Simulation summary

When K2BaHfO4 in P2/c is calculated with r2SCAN, the crystallographic density Dx is 5.51 g/cm^3, the E_hull (compound itself excluded from the hull) is 46 meV/atom and the E_coh is 5.41 eV per atom.

When Mn3SnB in Pm-3m is calculated with r2SCAN, the crystallographic density Dx is 6.74 g/cm^3, the E_hull (compound itself excluded from the hull) is 100 meV/atom, the E_coh is 3.95 eV per atom and the total density of states (TDOS) at EF is 0.48 per eV per atom.

We ran r2SCAN+U on MgCoMnF6 in P42nm and found that its crystallographic density Dx is 3.91 g/cm^3 and its E_hull (compound itself excluded from the hull) is 6 meV/atom.

When Ba3CuZnSb3 in R3 is calculated with r2SCAN, the crystallographic density Dx is 5.54 g/cm^3, the E_hull (compound itself excluded from the hull) is 37 meV/atom and the E_coh is 3.34 eV per atom.

When ordered Rb0.5K0.5TcCl3 in Fm-3m is calculated with r2SCAN, the crystallographic density Dx is 3.01 g/cm^3 and the E_coh is 3.37 eV per atom.

When Al3Cr2V3O12 in R3 is calculated with r2SCAN+U, the crystallographic density Dx is 4.67 g/cm^3 and the E_hull (compound itself excluded from the hull) is 19 meV/atom.

When BaMg2F6 in P4/mmm is calculated with r2SCAN, the crystallographic density Dx is 3.89 g/cm^3, the E_hull (compound itself excluded from the hull) is 39 meV/atom and the E_coh is 5.12 eV per atom.

We ran r2SCAN on SrHgHf2O6 in R32 and found that its crystallographic density Dx is 9.21 g/cm^3, its E_hull (compound itself excluded from the hull) is 56 meV/atom and its E_coh is 6.19 eV per atom.

When Ba2PI in R-3m is calculated with PBE, the crystallographic density Dx is 4.38 g/cm^3, the E_hull (compound itself excluded from the hull) is -83 meV/atom and the E_coh is 3.62 eV per atom. Experimentally, it has a density of 4.48 g/cm³ (anti-α-NaFeO2 type).

When VO in Cm is calculated with r2SCAN+U, the crystallographic density Dx is 5.53 g/cm^3 and the E_hull (compound itself excluded from the hull) is 47 meV/atom. In experiments on VO (Fm-3m), the density is 5.758 g/cm³.

We ran r2SCAN on ordered ZrI0.5BrCl1.5 in Amm2 and found that its crystallographic density Dx is 3.50 g/cm^3, its E_hull (compound itself excluded from the hull) is 7 meV/atom and its E_coh is 4.13 eV per atom.

We ran r2SCAN on LaSiH in Cmcm and found that its crystallographic density Dx is 5.10 g/cm^3, its E_hull (compound itself excluded from the hull) is -78 meV/atom and its total density of states (TDOS) at EF is 0.15 per eV per atom.

When SrFeVO5 in C2/c is calculated with r2SCAN+U, the crystallographic density Dx is 4.36 g/cm^3 and the E_hull (compound itself excluded from the hull) is 31 meV/atom.

We ran r2SCAN+rVV10 on In2AsSeI in P3m1 and found that its crystallographic density Dx is 5.31 g/cm^3, its E_hull (compound itself excluded from the hull) is 33 meV/atom and its E_coh is 3.01 eV per atom.

When half-Heusler HfPtGe in F-43m is calculated with r2SCAN, the crystallographic density Dx is 12.82 g/cm^3, the E_hull (compound itself excluded from the hull) is -243 meV/atom and the E_coh is 6.38 eV per atom.

When LiPt2Ga in I4/mmm is calculated with r2SCAN, the crystallographic density Dx is 14.26 g/cm^3, the E_coh is 4.74 eV per atom and the total density of states (TDOS) at EF is 0.20 per eV per atom.

When ScCuSi in P4/nmm is calculated with PBE, the crystallographic density Dx is 4.69 g/cm^3, the E_coh is 4.70 eV per atom and the total density of states (TDOS) at EF is 0.36 per eV per atom. Experimentally, ScCuSi (TiNiSi type, Pnma) has a density of 4.81 g/cm³ (X-ray density, X-ray diffraction).

When BrF3 in P212121 is calculated with r2SCAN+D4, the crystallographic density Dx is 3.38 g/cm^3.

We ran r2SCAN on RhVO4 in Cmmm and found that its crystallographic density Dx is 6.01 g/cm^3, its E_coh is 5.38 eV per atom and its total density of states (TDOS) at EF is 0.39 per eV per atom.

When BaN2 in I4/mmm is calculated with r2SCAN+rVV10, the crystallographic density Dx is 4.99 g/cm^3, the E_hull (compound itself excluded from the hull) is -249 meV/atom and the total density of states (TDOS) at EF is 0.12 per eV per atom.

We ran PBE on Cs5CrS4 in P42/nmc and found that its crystallographic density Dx is 3.36 g/cm^3, its E_hull (compound itself excluded from the hull) is 63 meV/atom and its E_coh is 2.92 eV per atom.

We ran PBE on Sc3Co2Ge3 in Cmcm and found that its crystallographic density Dx is 5.89 g/cm^3, its E_hull (compound itself excluded from the hull) is 14 meV/atom, its E_coh is 4.94 eV per atom and its total density of states (TDOS) at EF is 0.55 per eV per atom.

We ran r2SCAN on MgTa2C3 in Immm and found that its crystallographic density Dx is 10.43 g/cm^3, its E_coh is 7.10 eV per atom and its total density of states (TDOS) at EF is 0.134 per eV per atom.

We ran r2SCAN+rVV10 on Ba3PH3 in Pm-3m and found that its crystallographic density Dx is 3.19 g/cm^3, its E_hull (compound itself excluded from the hull) is 263 meV/atom and its E_coh is 3.09 eV per atom.

We ran r2SCAN+U on FeCl2 in I-42d and found that its crystallographic density Dx is 2.60 g/cm^3. Experimentally, FeCl2 (lawrencite, R-3m) has a density of 3.16 g/cm³ (specific gravity).

We ran r2SCAN+rVV10 on ordered K0.5Na0.5AuO2 in Pmmm and found that its crystallographic density Dx is 6.79 g/cm^3, its E_hull (compound itself excluded from the hull) is 74 meV/atom and its E_coh is 3.49 eV per atom.

When BaTeO3 in P21/m is calculated with r2SCAN+rVV10, the crystallographic density Dx is 5.67 g/cm^3, the E_hull (compound itself excluded from the hull) is -23 meV/atom and the E_coh is 4.81 eV per atom.

When MnCoB2 in P21/m is calculated with PBE, the crystallographic density Dx is 7.00 g/cm^3, the E_hull (compound itself excluded from the hull) is 55 meV/atom, the E_coh is 5.74 eV per atom and the total density of states (TDOS) at EF is 0.63 per eV per atom.

We ran r2SCAN+rVV10 on Hf4As2Te3 in R3m and found that its crystallographic density Dx is 9.61 g/cm^3, its E_hull (compound itself excluded from the hull) is 26 meV/atom, its E_coh is 5.50 eV per atom and its total density of states (TDOS) at EF is 0.21 per eV per atom.

When Na2WTcO6 in P21/c is calculated with r2SCAN, the crystallographic density Dx is 6.28 g/cm^3, the E_hull (compound itself excluded from the hull) is 16 meV/atom and the E_coh is 5.46 eV per atom.

When Pt4Zn3Ge3Si2 in P-43m is calculated with r2SCAN, the crystallographic density Dx is 10.17 g/cm^3, the E_hull (compound itself excluded from the hull) is 75 meV/atom, the E_coh is 4.41 eV per atom and the total density of states (TDOS) at EF is 0.47 per eV per atom.

We ran r2SCAN on PbMn2O4 in Ama2 and found that its crystallographic density Dx is 7.25 g/cm^3, its E_hull (compound itself excluded from the hull) is 59 meV/atom and its E_coh is 4.74 eV per atom.